First-principles data

r2SCAN+rVV10 gives Ba3Ca2As4 [No. 12] an interband transition threshold of 0.35 eV, a total solar absorptance of an opaque surface of 70 %, a luminous transmittance T_lum for a 10 nm thin film of 48 %, a hyperbolic window width of 0.00 eV and a mean imaginary dielectric constant ε₂ due to interband transitions at wavelengths of 800 to 2500 nm of 0.84. r2SCAN+rVV10 gives TlAuS2 [P4/mbm] an interband transition threshold of 0.77 eV, a total solar absorptance of an opaque surface of 66 %, a luminous transmittance T_lum for a 10 nm thin film of 36 %, a hyperbolic window width of 0.00 eV and a mean imaginary dielectric constant ε₂ due to interband transitions at wavelengths of 800 to 2500 nm of 1.3.